Sc4Fe3In16 (P4/mmm) was studied in r²SCAN, where its convex hull distance ΔE_hull equals 110 meV atom⁻¹, its atomisation energy per atom equals 3.15 eV/atom, its electronic DOS g(E_F) equals 0.43 per eV per atom, its band value of the electronic specific heat coefficient equals 23.5 mJ/(mol K²) and its theoretical density equals 7.19 g/cm³.
Within r²SCAN, Zn2PdRh (Fm-3m) is found to have a convex hull distance ΔE_hull of 7 meV atom⁻¹, an atomisation energy per atom of 3.68 eV/atom, an electronic DOS g(E_F) of 0.24 per eV per atom, a band value of the electronic specific heat coefficient of 2.24 mJ/(mol K²) and a theoretical density of 10.43 g/cm³.
Within r²SCAN, Ca2Au5Ga4 (Fmmm) is found to have a convex hull distance ΔE_hull of 106 meV atom⁻¹, an atomisation energy per atom of 3.43 eV/atom, an electronic DOS g(E_F) of 0.34 per eV per atom, a band value of the electronic specific heat coefficient of 8.8 mJ/(mol K²), a theoretical density of 9.81 g/cm³ and a formation energy E_f calculated with spin–orbit coupling (SOC) of -0.484 eV/atom.
Within r²SCAN, Ni9BiTeS8 (P4/mmm) is found to have a convex hull distance ΔE_hull of 42 meV atom⁻¹, an atomisation energy per atom of 4.09 eV/atom, an electronic DOS g(E_F) of 0.48 per eV per atom, a band value of the electronic specific heat coefficient of 21.7 mJ/(mol K²), a theoretical density of 6.50 g/cm³ and a formation energy E_f calculated with spin–orbit coupling (SOC) of -0.394 eV/atom. As measured, Ni9BiTeS8 (tellurohauchecornite, P4/mmm) has a density of 6.5 g/cm³ (calculated from X-ray cell).
Ni4Ca5 (C2/m) was studied in r²SCAN, where its convex hull distance ΔE_hull equals 76 meV atom⁻¹, its atomisation energy per atom equals 3.26 eV/atom, its electronic DOS g(E_F) equals 0.48 per eV per atom, its band value of the electronic specific heat coefficient equals 10.26 mJ/(mol K²) and its theoretical density equals 3.50 g/cm³.
Within r²SCAN, AgCuTi2 (P4mm) is found to have a convex hull distance ΔE_hull of 29 meV atom⁻¹, an atomisation energy per atom of 4.10 eV/atom, an electronic DOS g(E_F) of 0.58 per eV per atom, a band value of the electronic specific heat coefficient of 5.44 mJ/(mol K²) and a theoretical density of 7.17 g/cm³.
Within r2SCAN+U, Tc2NiKO8 (C2/m) is found to have a convex hull distance ΔE_hull of 65 meV atom⁻¹, an electronic DOS g(E_F) of 0.27 per eV per atom, a band value of the electronic specific heat coefficient of 7.7 mJ/(mol K²) and a theoretical density of 3.65 g/cm³.
Within r²SCAN, ZnCu6Pt (P4/mmm) is found to have a convex hull distance ΔE_hull of 45 meV atom⁻¹, an atomisation energy per atom of 3.94 eV/atom, an electronic DOS g(E_F) of 0.28 per eV per atom, a band value of the electronic specific heat coefficient of 5.36 mJ/(mol K²), a theoretical density of 10.91 g/cm³ and a formation energy E_f calculated with spin–orbit coupling (SOC) of -0.116 eV/atom.
Within r²SCAN, Au3MgCa2 (P-3m1) is found to have a convex hull distance ΔE_hull of 50 meV atom⁻¹, an atomisation energy per atom of 3.41 eV/atom, an electronic DOS g(E_F) of 0.51 per eV per atom, a band value of the electronic specific heat coefficient of 7.20 mJ/(mol K²), a theoretical density of 8.87 g/cm³ and a formation energy E_f calculated with spin–orbit coupling (SOC) of -0.725 eV/atom.
Within r²SCAN, MgYSi (P-62m) is found to have a convex hull distance ΔE_hull of 93 meV atom⁻¹, an atomisation energy per atom of 4.06 eV/atom, an electronic DOS g(E_F) of 0.39 per eV per atom, a band value of the electronic specific heat coefficient of 2.76 mJ/(mol K²) and a theoretical density of 3.62 g/cm³.
ZnCu4 (I4/m) was studied in r²SCAN, where its convex hull distance ΔE_hull equals 3 meV atom⁻¹, its atomisation energy per atom equals 3.47 eV/atom, its electronic DOS g(E_F) equals 0.27 per eV per atom, its band value of the electronic specific heat coefficient equals 3.25 mJ/(mol K²) and its theoretical density equals 8.98 g/cm³.
Within r²SCAN, In4AgPt2 (R-3m) is found to have a convex hull distance ΔE_hull of 91 meV atom⁻¹, an atomisation energy per atom of 3.83 eV/atom, an electronic DOS g(E_F) of 0.38 per eV per atom, a band value of the electronic specific heat coefficient of 6.30 mJ/(mol K²), a theoretical density of 10.29 g/cm³ and a formation energy E_f calculated with spin–orbit coupling (SOC) of -0.412 eV/atom.
Ru5CoNb2B2 (P4/mbm) was studied in r²SCAN, where its convex hull distance ΔE_hull equals 0.0 meV atom⁻¹, its atomisation energy per atom equals 6.54 eV/atom, its electronic DOS g(E_F) equals 0.49 per eV per atom, its band value of the electronic specific heat coefficient equals 11.5 mJ/(mol K²) and its theoretical density equals 10.13 g/cm³.
Within r²SCAN, Ti2RuPt5 (Pbam) is found to have a convex hull distance ΔE_hull of 0.0 meV atom⁻¹, an atomisation energy per atom of 6.37 eV/atom, an electronic DOS g(E_F) of 0.56 per eV per atom, a band value of the electronic specific heat coefficient of 10.56 mJ/(mol K²), a theoretical density of 16.43 g/cm³ and a formation energy E_f calculated with spin–orbit coupling (SOC) of -0.849 eV/atom.
Within r²SCAN, ZnNb (P4/mmm) is found to have a convex hull distance ΔE_hull of 67 meV atom⁻¹, an atomisation energy per atom of 4.07 eV/atom, an electronic DOS g(E_F) of 0.43 per eV per atom, a band value of the electronic specific heat coefficient of 2.04 mJ/(mol K²) and a theoretical density of 8.28 g/cm³.
La2AsTe (P4/mmm) was studied in r2SCAN+rVV10, where its convex hull distance ΔE_hull equals 74 meV atom⁻¹, its atomisation energy per atom equals 5.34 eV/atom, its electronic DOS g(E_F) equals 0.38 per eV per atom, its band value of the electronic specific heat coefficient equals 3.56 mJ/(mol K²), its theoretical density equals 6.32 g/cm³ and its formation energy E_f calculated with spin–orbit coupling (SOC) equals -1.829 eV/atom.
Within r²SCAN, Mg2Pd8Se (Immm) is found to have a convex hull distance ΔE_hull of 70 meV atom⁻¹, an atomisation energy per atom of 3.91 eV/atom, an electronic DOS g(E_F) of 0.33 per eV per atom, a band value of the electronic specific heat coefficient of 8.7 mJ/(mol K²) and a theoretical density of 9.36 g/cm³.
Within r²SCAN, Sn3CuZr5 (P6_3/mcm) is found to have a convex hull distance ΔE_hull of 0.0 meV atom⁻¹, an atomisation energy per atom of 5.28 eV/atom, an electronic DOS g(E_F) of 0.75 per eV per atom, a band value of the electronic specific heat coefficient of 15.84 mJ/(mol K²), a theoretical density of 7.65 g/cm³ and a formation energy E_f calculated with spin–orbit coupling (SOC) of -0.596 eV/atom.
Within r²SCAN, InZn3Sr4 (I4/mmm) is found to have a convex hull distance ΔE_hull of 50 meV atom⁻¹, an atomisation energy per atom of 2.01 eV/atom, an electronic DOS g(E_F) of 0.57 per eV per atom, a band value of the electronic specific heat coefficient of 10.80 mJ/(mol K²) and a theoretical density of 4.50 g/cm³.
Within r²SCAN, Mg14AlBi (Amm2) is found to have a convex hull distance ΔE_hull of 60 meV atom⁻¹, an atomisation energy per atom of 1.86 eV/atom, an electronic DOS g(E_F) of 0.34 per eV per atom, a band value of the electronic specific heat coefficient of 12.8 mJ/(mol K²), a theoretical density of 2.64 g/cm³ and a formation energy E_f calculated with spin–orbit coupling (SOC) of 0.013 eV/atom.
Within r2SCAN+rVV10, Bi3PtSr (Pmn2_1) is found to have a convex hull distance ΔE_hull of 97 meV atom⁻¹, an atomisation energy per atom of 3.62 eV/atom, an electronic DOS g(E_F) of 0.42 per eV per atom, a band value of the electronic specific heat coefficient of 4.95 mJ/(mol K²), a theoretical density of 10.14 g/cm³ and a formation energy E_f calculated with spin–orbit coupling (SOC) of -0.434 eV/atom.
Hf2InB (P63/mmc) was studied in r²SCAN, where its convex hull distance ΔE_hull equals 60 meV atom⁻¹, its atomisation energy per atom equals 5.84 eV/atom, its electronic DOS g(E_F) equals 0.48 per eV per atom, its band value of the electronic specific heat coefficient equals 4.56 mJ/(mol K²), its theoretical density equals 10.55 g/cm³ and its formation energy E_f calculated with spin–orbit coupling (SOC) equals -0.516 eV/atom.
Zr2ZnIn5 (Pbam) was studied in r²SCAN, where its convex hull distance ΔE_hull equals 35 meV atom⁻¹, its atomisation energy per atom equals 3.42 eV/atom, its electronic DOS g(E_F) equals 0.34 per eV per atom, its band value of the electronic specific heat coefficient equals 6.32 mJ/(mol K²) and its theoretical density equals 8.06 g/cm³.
Within r²SCAN, NiSbF (Pmn2_1) is found to have a convex hull distance ΔE_hull of 446 meV atom⁻¹, an atomisation energy per atom of 3.50 eV/atom, an electronic DOS g(E_F) of 0.22 per eV per atom, a band value of the electronic specific heat coefficient of 1.53 mJ/(mol K²), a theoretical density of 6.53 g/cm³ and a formation energy E_f calculated with spin–orbit coupling (SOC) of -0.802 eV/atom.